First-principles data

## triclinic copper zinc vanadium oxide (Cu₃ZnV₄O₁₄) (P1)
r2SCAN+U results
principal EFG component V_zz at the Zn site: 3.84 ×10²¹ V/m²
asymmetry parameter of the electric field gradient at Zn: 0.27
magnitude of the Zn quadrupole coupling constant: 11.3 MHz
highest-frequency Zn NQR line: 3.35 MHz

## diopside-type MgCaGe₂O₆, manganese replacing magnesium
r2SCAN with HSE06 band edges results
number of unpaired spins in charge state +2: 3
number of unpaired spins in charge state +1: 4
number of unpaired spins in charge state 0: 5